DFT results

CsNiTc<sub>2</sub>O<sub>8</sub> in P-1, no. 2 / r2SCAN+U / mean Bader charge (Cs) 0.92 e / mean Bader charge (Ni) 1.42 e / mean Bader charge (Tc) 2.50 e / mean Bader charge (O) -0.92 e
FeRuSi<sub>4</sub> in Pmma, no. 51, 2 + 2 superlattice / DFT (PBEsol) / reflectance at 589 nm 44.31 % / refractive index at 589 nm 4.140 / extinction coefficient at 589 nm 1.820 / refractive index at 193 nm 2.322 / extinction coefficient at 193 nm 3.115
C<sub>14</sub>H<sub>32</sub>Gd<sub>2</sub>O<sub>28</sub> in P-1, no. 2 / r2SCAN+rVV10 / Curie Weiss temperature -0.14 K
Ni<sub>3</sub>AuAl<sub>2</sub> in P6/mmm, no. 191 / PET-OMat-S (machine-learned potential) / energy of formation -0.2 eV per atom
SrTi4(AsO4)6 in R-3 / DFT (r2SCAN) / field gradient Vzz (Sr) -14.1 ×10²¹ V/m² / field gradient's asymmetry (Sr) 0.00 / quadrupole coupling size (Sr) 104 MHz / highest NQR line (Sr) 17.3 MHz / field gradient Vzz (As) 1.92 ×10²¹ V/m² / field gradient's asymmetry (As) 0.68
VCl<sub>2</sub>I in Amm2, no. 38 / rVV10 / density of states within about 0.4 eV of the Fermi level 0.597 states/eV per atom / spin polarisation near the Fermi level 90.05 % / largest spin moment on one atom 1.825 μB
Ba<sub>2</sub>MgB<sub>6</sub>O<sub>12</sub> in R-3, no. 148, substitutional chromium on the magnesium site (Cr<sub>Mg</sub>) / r2SCAN with HSE06 band edges (remark: further charges may be stable) / transition level above valence band (-2/-3) 6.76 eV / transition level below conduction band (-2/-3) 0.43 eV
NbVW<sub>2</sub> in Fm-3m, no. 225 / DFT (PBEsol) / resistivity at 300 K 6 μΩ cm
BaLaNiSbO<sub>6</sub> in Cm, no. 8, at 8 GPa / hybrid DFT (HSE06) / volume 12 Å³ per atom
Cd<sub>3</sub>GeTe<sub>4</sub> in P-43m, no. 215, interstitial hydrogen (H<sub>i</sub>) / the study of a defect (r2SCAN, against HSE06's band edges, with one trapped carrier's self-interaction removed) / defect's formation energy in mid-gap, under the growth that favours it 0.94 eV
amorphous Sn52Ge30In18 oxide / r2SCAN+rVV10 (remark: a learned potential made the glass; this method failed its lab check; its conductivities tend to be low) / Allen-Feldman thermal conductivity (600 K) 0.870 W/(m K)
MoCr<sub>2</sub>C in Cmcm, no. 63, (131) facet, no spin / DFT (r2SCAN) / surface energy 3.1 J/m²
MgPd<sub>2</sub>Al in P4/mmm, no. 123 / DFT (r2SCAN) / volume 15 Å³ per atom
In6Se3S4 in R3 / r2SCAN with the coupling to phonons / Sommerfeld coefficient γ in r2SCAN 17.47 mJ/(mol K²)
CaZrN<sub>2</sub> in I-42d, no. 122 / DFT (r2SCAN) (remark: doubtful: the cell is unstable against strain in DFT) / bulk modulus 72 GPa
Cs2RbMg2Br7 in I4/mmm / r2SCAN+rVV10 / calculated band gap 4.1 eV